Compound & Symmetry & Method & Lowest optical phonon at the zone centre (negative if imaginary) [cm⁻¹] \\
\hline
Y2ZnAl & Imm2 & PBEsol & 88.92 \\